First-principles data

With OFR2, we obtain for MgCuSi in P4/nmm a cell volume of 92.70 Å³ and a number of formula units Z of 2.

Calculations on Sr<sub>6</sub>ZnIn in I4/mmm with DFT-r2SCAN yield a cell volume of 697.1 Å³ and a number of atoms in the cell of 16.

Calculations on spinel Co<sub>2</sub>SiO<sub>4</sub> with DFT-r2SCAN yield a cell volume (56 atoms) of 538.2 Å³.

Calculations on Y<sub>2</sub>AlSi<sub>2</sub> in Immm with DFT-PBEsol yield a cell volume of 198.5 Å³, a number of formula units Z of 2 and a volume per atom of 19.85 Å³.

With r2SCAN-L, we obtain for BaMnAl<sub>3</sub> in Pm-3m a cell volume (5 atoms) of 107.3 Å³.

With DFT-PBE, we obtain for In5GaPSb5 in Cm a cell volume of 805.4 Å³ and a number of atoms in the cell of 24.

Calculations on K<sub>3</sub>WS<sub>4</sub> in I-43m with DFT-PBEsol yield a cell volume of 441.3 Å³ and a number of atoms in the cell of 16.

With SevenNet-l3i5 (machine-learned potential), we obtain for Sc<sub>2</sub>Se<sub>2</sub>O<sub>6</sub>ClF in Pm a cell volume of 208.5 Å³ and a number of formula units Z of 1.

Calculations on AuGeN in P6<sub>3</sub>mc with DFT-PBE yield a cell volume of 97.28 Å³ and a number of atoms in the cell of 6.

Calculations on SrPdCd<sub>2</sub> in Cmcm with DFT-r2SCAN yield a cell volume (Z = 4) of 385.1 Å³.

Calculations on SrB2PtO6 in R-3 with DFT-r2SCAN yield a cell volume (hexagonal axes) of 347.6 Å³ and a number of atoms in the cell of 30.

With TPSS, we obtain for perovskite KZnF<sub>3</sub> in Pm-3m a cell volume (Z = 1) of 69.18 Å³ and a volume per atom of 13.84 Å³.

With PET-OMAD-S (machine-learned potential), we obtain for 3R-CuInO<sub>2</sub> a cell volume (hexagonal axes, 12 atoms) of 163.8 Å³.

With PBEsol+D3(BJ), we obtain for Mg<sub>3</sub>Zn<sub>3</sub>Se<sub>4</sub>O<sub>2</sub> in R32 a cell volume (hexagonal axes) of 675.1 Å³, a number of formula units Z of 3 and a volume per atom of 18.75 Å³.

With PET-OMAD-S (machine-learned potential), we obtain for TiAl<sub>3</sub>N<sub>4</sub> in I4/mmm a cell volume (Z = 2) of 138.2 Å³.

Calculations on Ba<sub>11</sub>Sb<sub>4</sub>Te<sub>5</sub> in Cc with r2SCAN+rVV10 yield a cell volume (Z = 4) of 3366 Å³.

With DFT-r2SCAN, we obtain for Li<sub>3</sub>Y<sub>2</sub>MnS<sub>6</sub> in P-1 a cell volume of 230.4 Å³ and a number of atoms in the cell of 12.

Calculations on Fe<sub>2</sub>GeO<sub>4</sub> in Fd-3m with AM05 yield a cell volume of 580.7 Å³ and a number of atoms in the cell of 56.

Calculations on MoPt2Ag in P4/mmm with DFT-r2SCAN yield a cell volume of 62.70 Å³ and a number of atoms in the cell of 4.

With r2SCAN+rVV10, we obtain for Ba<sub>2</sub>RhAu in P6<sub>3</sub>/mmc a cell volume (Z = 2) of 302.6 Å³.

With PET-OMat-S (machine-learned potential), we obtain for K<sub>2</sub>MoCl<sub>3</sub>Br<sub>3</sub> in R3m a cell volume (hexagonal axes) of 837.8 Å³ and a number of formula units Z of 3.